According to DFT (r2SCAN), ScIn3Bi2O4 in Amm2 has a mean bond length at the In site for 4-fold coordination of 2.190 Å.